SrMgSn in Pnma by r2SCAN+rVV10 => unit-cell volume 350.8 Å³, number of formula units Z 4
Mg₄CdZnAs₄ in Pm by vdW-DF-cx => volume of the unit cell 211.9 Å³, number of atoms in the cell 10